Crystal; Symmetry; Functional; Result
CoV2S4; C2/m; r2SCAN meta-GGA; "largest atomic moment 2.25 μB; magnetisation 0.10 T; size of the spin polarisation at Fermi level 100 %; lead of parallel spins over the best other order -49 meV per magnetic atom"
BaFe2TiO6; R3m; r2SCAN+U; "largest atomic moment 3.92 μB; magnetisation 0.12 T; lead of parallel spins over the best other order -147 meV per magnetic atom"